Calculated properties

compound; space group; method; result
Ba₂GeSi₃; Pnma, No. 62; r2SCAN; "volume of the conventional unit cell 713.5 Å³; number of formula units Z 4"
NiPt₃Fe₂; C2/m, No. 12; r2SCAN; "volume of the conventional unit cell 164.4 Å³; number of atoms in the cell 12"
CuAg; P4/nmm, No. 129; r2SCAN; conventional cell volume (Z = 2) 57.71 Å³
RhMn₄Ta₅; P4/mmm, No. 123; r2SCAN; "conventional cell volume 144.7 Å³; number of formula units Z 1"
GaPdIrMg; Pmmm, No. 47; r2SCAN; "unit cell volume 57.60 Å³; number of formula units Z 1; volume per atom 14.40 Å³"
Au₂KCs₃P₂; Pm, No. 6; r2SCAN; "cell volume V 269.8 Å³; number of formula units Z 1"
ZnGeBiAs; I2₁2₁2₁, No. 24; r2SCAN+rVV10; "volume of the conventional unit cell 421.8 Å³; number of atoms in the cell 16"
Ba3Se2Po; P-3m1; r2SCAN+D3(BJ)-ATM; "conventional cell volume 235.2 Å³; number of formula units Z 1; volume per atom 39.20 Å³"
niggliite (SnPt); -; PBEsol; "volume of the conventional unit cell 80.15 Å³; number of atoms in the cell 4; volume per atom 20.04 Å³"
Ga₆P₄SbAs; C222, No. 21; vdW-DF-C09; volume of the conventional unit cell (24 atoms) 538.4 Å³
TlCdZr₂; Cmmm, No. 65; r2SCAN; "unit cell volume 175.1 Å³; number of formula units Z 2; volume per atom 21.89 Å³"
L12 LaPd3; Pm-3m; LDA; unit cell volume (Z = 1) 69.85 Å³
β-Hg₃K₂Ge₂S₈; -; PBE+D3(BJ); cell volume (30 atoms) 774.4 Å³
NbMoSiC; P-6m2; PBE; "unit cell volume (8 atoms) 107.8 Å³; volume per atom 13.48 Å³"
Na₃PO₄; Cmcm, No. 63; r2SCAN+rVV10; "cell volume 441.3 Å³; number of formula units Z 4"
CaBa₃; Fm-3m, No. 225; PET-OMat-S (machine-learned potential); "cell volume V 921.0 Å³; number of formula units Z 4"